Simulation summary

We ran Stillinger-Weber (force field) on Cd3HgSTe3 (R3m) (remark: without LO-TO splitting) and found that its ω_max(Γ) is 334 cm⁻¹.
When AlFe3V2 (P4/mmm) is calculated with PET-OMat-S (machine-learned potential) (remark: without LO-TO splitting), the ω_max(Γ) is 375 cm⁻¹.
When Lu2O2Te (P-3m1) (-0.5% biaxial strain in the (10-10) plane) is calculated with PBEsol (remark: without LO-TO splitting), the ω_max(Γ) is 469 cm⁻¹.
When BiLuO6Ra2 (C2/m) (in the Ra2LaBiO6 lattice) is calculated with r2SCAN (remark: without LO-TO splitting), the ω_max(Γ) is 570 cm⁻¹.
When Hg7S5SeTe (R3m) is calculated with Stillinger-Weber (force field) (remark: without LO-TO splitting), the ω_max(Γ) is 343 cm⁻¹.
When Rb4RuF6 (R-3c) is calculated with r2SCAN (remark: without LO-TO splitting), the ω_max(Γ) is 409 cm⁻¹.
When C3H20N4O10 (Fmm2) (under an applied pressure of 4 GPa) is calculated with rVV10 (remark: without LO-TO splitting), the ω_max(Γ) is 3373 cm⁻¹.
We ran PBEsol on FrKI2 (R-3m) (-3% biaxial strain in the (0001) plane) (remark: without LO-TO splitting) and found that its ω_max(Γ) is 111 cm⁻¹.
We ran PBEsol on AlNi2Sc (P4/mmm) (remark: without LO-TO splitting) and found that its ω_max(Γ) is 327 cm⁻¹.
We ran MACE-MPA-0 (machine-learned potential) on NbAgRu (P63/mmc) (remark: without LO-TO splitting) and found that its ω_max(Γ) is 208 cm⁻¹.
When barium manganese fluoride (BaMnF4) (Cmc2_1) is calculated with PBEsol+U (remark: without LO-TO splitting), the ω_max(Γ) is 435 cm⁻¹.
We ran SevenNet-l3i5 (machine-learned potential) on Au4PdU (F-43m) (remark: without LO-TO splitting) and found that its ω_max(Γ) is 201 cm⁻¹.
We ran HISS on Cd2Pb2S3Se (C2) (remark: without LO-TO splitting) and found that its ω_max(Γ) is 255 cm⁻¹.
When Ca4CdNi4 (C2/m) is calculated with MACE-MPA-0 (machine-learned potential) (remark: without LO-TO splitting), the ω_max(Γ) is 210 cm⁻¹.
We ran PET-OMat-S (machine-learned potential) on BaGeSrZn (Amm2) (remark: without LO-TO splitting) and found that its ω_max(Γ) is 154 cm⁻¹.
When AgMnO2 (C2/m) (+1% (100) biaxial strain) is calculated with r2SCAN (remark: not the ground state; without LO-TO splitting), the ω_max(Γ) is 635 cm⁻¹.
When Ba3CaO9TiW (P6_3mc) is calculated with r2SCAN (remark: has imaginary modes; without LO-TO splitting), the ω_max(Γ) is 854 cm⁻¹.
We ran HSE06 on majindeite (Mg2Mo3O8) (remark: without LO-TO splitting) and found that its ω_max(Γ) is 875 cm⁻¹.
When CV2Zr (Cmcm) is calculated with PET-OMat-S (machine-learned potential) (remark: without LO-TO splitting), the ω_max(Γ) is 502 cm⁻¹.
When IrO6Sc2 (P4_2/mnm) is calculated with r2SCAN (remark: without LO-TO splitting), the ω_max(Γ) is 783 cm⁻¹.
We ran r2SCAN on LiOsSnTa (F-43m) (remark: without LO-TO splitting) and found that its ω_max(Γ) is 415 cm⁻¹.
We ran PET-OMat-S (machine-learned potential) on Ag2AuSn (I-4m2) (remark: without LO-TO splitting) and found that its ω_max(Γ) is 126 cm⁻¹.
When hafnium oxysulfide (HfOS) (P2_13) (uniaxial [001] strain of -1.5%) is calculated with PBEsol (remark: without LO-TO splitting), the ω_max(Γ) is 604 cm⁻¹.
When AgGaMg2Te4 (I-42m) (uniaxial [001] strain of +4.5%) is calculated with AM05 (remark: without LO-TO splitting), the ω_max(Γ) is 271 cm⁻¹.
When ordered Hf0.2Zr0.8 (Immm) (-1% (010) biaxial strain) is calculated with PBEsol (remark: without LO-TO splitting), the ω_max(Γ) is 171 cm⁻¹.
When BaHfO8P2 (C2/m) (uniaxial [001] strain of -1.5%) is calculated with PBEsol (remark: without LO-TO splitting), the ω_max(Γ) is 1177 cm⁻¹.
We ran PBEsol on Ba2Cd2Cu2S5 (C2/m) (remark: without LO-TO splitting) and found that its ω_max(Γ) is 298 cm⁻¹.
When Pd3S8Ta2 (Pbam) is calculated with r2SCAN (remark: without LO-TO splitting), the ω_max(Γ) is 396 cm⁻¹.
When CH3Cl (Cmc2_1) is calculated with optB88-vdW (remark: without LO-TO splitting), the ω_max(Γ) is 3059 cm⁻¹.
We ran r2SCAN+rVV10 on F6GaSnTl (P3) (remark: without LO-TO splitting) and found that its ω_max(Γ) is 554 cm⁻¹.
When GeSi4Sn (P3m1) is calculated with PET-OMAD-S (machine-learned potential) (remark: without LO-TO splitting), the ω_max(Γ) is 458 cm⁻¹.
When Cu2Ir2Rh (C2/m) is calculated with r2SCAN (remark: without LO-TO splitting), the ω_max(Γ) is 263 cm⁻¹.